Simulation summary

## Cu₃K₂RbAs₂ (R3̄m, no. 166)
PBEsol results
unit cell volume (hexagonal axes): 581.7 Å³
number of atoms in the cell: 24
volume per atom: 24.24 Å³

## ScGaAl2N4 (Cm)
HSE06 results
cell volume V: 369.8 Å³
number of atoms in the cell: 32

## Ag₂CuCa₃ (P4/mmm, no. 123)
r2SCAN results
unit-cell volume (6 atoms): 143.9 Å³
volume per atom: 23.99 Å³

## 3R-TaSe2 (R3m)
r2SCAN+rVV10 results
volume of the unit cell (hexagonal axes): 201.4 Å³
number of formula units Z: 3

## MoW₃Ge₂Si₆ (C2/m, no. 12)
PBE results
unit cell volume: 338.2 Å³
number of formula units Z: 2

## CoNi₂K₂O₆ (C2/m, no. 12)
r2SCAN+U results
conventional cell volume: 267.1 Å³
number of atoms in the cell: 22

## GaRbTe₂ (I4/mcm, no. 140)
rVV10 results
cell volume: 555.8 Å³
number of formula units Z: 4

## Be₂MgAs₂ (P3̄m1, no. 164)
r2SCAN+rVV10 results
volume of the conventional unit cell (Z = 1): 78.80 Å³

## Zr4W (I4/m)
PET-OMat-S (machine-learned potential) results
unit-cell volume: 216.5 Å³
number of formula units Z: 2
volume per atom: 21.65 Å³

## Al₅IrLa (P4/mmm, no. 123)
vdW-DF results
volume of the unit cell: 142.9 Å³
number of atoms in the cell: 7

## K₄H₂ClBr (P2/m, no. 10)
PBEsol+D3 results
volume of the unit cell: 218.8 Å³
number of formula units Z: 1
volume per atom: 27.35 Å³

## Ag₂SbTeSe₂ (Cmc2₁, no. 36)
r2SCAN+rVV10 results
volume of the conventional unit cell: 714.2 Å³
number of formula units Z: 4